PBEsol run on orthorhombic CaSn4S5 [Immm, orthorhombic] finished: unit cell volume = 472.4 Å³, number of formula units Z = 2, volume per atom = 23.62 Å³
r2SCAN run on orthorhombic CuTaVS4 [Imma, orthorhombic] finished: unit cell volume (28 atoms) = 500.9 Å³, volume per atom = 17.89 Å³
PBEsol run on tetragonal Ni2AuZn [I-4m2, tetragonal] finished: unit cell volume = 101.1 Å³, number of atoms in the cell = 8, volume per atom = 12.64 Å³
r2SCAN+rVV10 run on monoclinic Ga2Se2S [Cc, monoclinic] finished: unit cell volume = 473.4 Å³, number of atoms in the cell = 20, volume per atom = 23.67 Å³